First-principles data

## Zn₉Mn₃Y in C2/m, No. 12
HISS results
remark: not the ground state
computed band gap: 0.00 eV

## Bi₂Ba₅Sb in Pbam, No. 55
HSE06 results
computed band gap: 0.00 eV